First-principles data

YBO₃ in R3̄c
functional: r2SCAN, quasi-harmonic to first order, at constant pressure, with the electrons' part, if any
r2SCAN isobaric heat capacity at 300 K: 81.5 J/(mol K)

BiSc₃Te₂ in Immm
functional: r2SCAN, quasi-harmonic to first order, at constant pressure, with the electrons' part, if any
r2SCAN isobaric heat capacity at 300 K: 150.6 J/(mol K)

L12 CrNi3 in Pm-3m
functional: r2SCAN, quasi-harmonic to first order, at constant pressure, with the electrons' part, if any
r2SCAN isobaric heat capacity at 300 K: 96.4 J/(mol K)

LaB₆ in Pm3̄m
functional: r2SCAN, quasi-harmonic to first order, at constant pressure, with the electrons' part, if any
r2SCAN isobaric heat capacity at 300 K: 96.6 J/(mol K)
measured: heat capacity 96.9 J/(mol K) (298.15 K)